Simulation summary

Crystal & Symmetry & System & Functional & Result & lab value \\
\hline
SnSiF6 & No. 15 & - & r2SCAN meta-GGA & isochoric heat capacity C_V at T = 50 K 40.0 J/(mol K); isochoric heat capacity C_V at T = 100 K 75.2 J/(mol K); isochoric heat capacity C_V at T = 200 K 126.4 J/(mol K); isochoric heat capacity C_V at T = 298 K 155.2 J/(mol K); isochoric heat capacity C_V at T = 600 K 185.6 J/(mol K); isochoric heat capacity C_V at T = 1000 K 194.4 J/(mol K) & - \\
Ag2Au3Sn & Cmmm & - & r2SCAN meta-GGA & energy above the convex hull 59 meV/atom; E_coh per atom 3.25 eV/atom; N(E_F) 0.28 per eV per atom; bare Sommerfeld coefficient 3.96 mJ/(mol K²); mass density 13.91 g cm⁻³; formation energy with SOC -0.030 eV/atom & - \\
TiTa2Te4Se2 & No. 156 & - & r2SCAN+rVV10 & energy above the convex hull 103 meV/atom; E_coh per atom 4.75 eV/atom; N(E_F) 0.55 per eV per atom; bare Sommerfeld coefficient 11.70 mJ/(mol K²); mass density 7.49 g cm⁻³; formation energy with SOC -0.635 eV/atom & - \\
Sc3RuPd2 & No. 123 & - & r2SCAN meta-GGA & energy above the convex hull 7 meV/atom; E_coh per atom 5.29 eV/atom; N(E_F) 0.53 per eV per atom; bare Sommerfeld coefficient 7.50 mJ/(mol K²); mass density 7.19 g cm⁻³ & - \\
Sc4Ni3PtSb4 & No. 215 & - & GGA-PBEsol & mean linear thermal expansivity at 300 K 9.489 10⁻⁶/K; mode-averaged Grüneisen parameter at T = 300 K 1.639; heat capacity C_p at 300 K 284.0 J/(mol K); 298.15 K entropy 374.6 J/(mol K) & - \\
Ag6GeF12 & No. 148 & - & r2SCAN meta-GGA & vibrational entropy at 50 K 112 J/(mol K); vibrational entropy at 100 K 262 J/(mol K); vibrational entropy at 200 K 492 J/(mol K); vibrational entropy at 298 K 654 J/(mol K); vibrational entropy at 600 K 965 J/(mol K); vibrational entropy at 1000 K 1203 J/(mol K) & - \\
compound PdBi2 & - & - & r2SCAN meta-GGA & relative volume change upon formation from the pure elements -13.06 %; formation energy (E_form) -58.02 kJ/mol; ΔE vs. competing phases 0.99 kJ/mol; Young's modulus 53.400 GPa; bulk elastic modulus 56.9 GPa; shear modulus G 19.9 GPa & - \\
In4P2AsSb & No. 111 & - & GGA-PBEsol & lowest zone-center optical phonon frequency (negative if imaginary) 45.20 cm^-1; mean linear thermal expansivity at 300 K 4.371 10⁻⁶/K; mode-averaged Grüneisen parameter at T = 300 K 0.535; heat capacity C_p at 300 K 187.60 J/(mol K); 298.15 K entropy 300.72 J/(mol K) & - \\
Ti3VN2 & Imma & - & PBEsol+DMFT & Sommerfeld coefficient γ 9.468 mJ/(mol K²) & - \\
IrPdSi2 & Pmc21 & (010) surface, 12.1 Å film & PBEsol+DMFT & Sommerfeld coefficient γ 1.888 mJ/(mol K²) & - \\
BeBr2 & Ibam & - & r2SCAN+rVV10 & vibrational entropy at 50 K 20.1 J/(mol K); vibrational entropy at 100 K 44.4 J/(mol K); vibrational entropy at 200 K 78.9 J/(mol K); vibrational entropy at 298 K 103.2 J/(mol K); vibrational entropy at 600 K 151.5 J/(mol K); vibrational entropy at 1000 K 188.7 J/(mol K) & standard entropy 25.4 cal/(mol K) (298 K) \\
Rh4Ge3As & No. 6 & - & a learned potential, harmonic, at constant volume, without any electrons' part, on a structure that the potential relaxed and DFT didn't & constant-volume heat capacity C_V at 298 K (MLIP, harmonic approximation) 186.4 J/(mol K) & - \\
Sr2STe & No. 166 & - & r2SCAN meta-GGA & 298.15 K entropy 159.80 J/(mol K) & - \\
Y3NiLi2Al3 & No. 189 & - & PBEsol+DMFT & Sommerfeld coefficient γ 22.383 mJ/(mol K²) & - \\
Au5Sn & R32 & - & r2SCAN meta-GGA & isochoric heat capacity C_V at T = 50 K 105.0 J/(mol K); isochoric heat capacity C_V at T = 100 K 135.0 J/(mol K); isochoric heat capacity C_V at T = 200 K 145.8 J/(mol K); isochoric heat capacity C_V at T = 298 K 147.6 J/(mol K); isochoric heat capacity C_V at T = 600 K 149.4 J/(mol K); isochoric heat capacity C_V at T = 1000 K 149.4 J/(mol K) & - \\
Ag2Ga2Sn & No. 127 & - & r2SCAN meta-GGA & energy above the convex hull 161 meV/atom; E_coh per atom 2.78 eV/atom; N(E_F) 0.36 per eV per atom; bare Sommerfeld coefficient 4.20 mJ/(mol K²); mass density 8.04 g cm⁻³; formation energy with SOC 0.155 eV/atom & - \\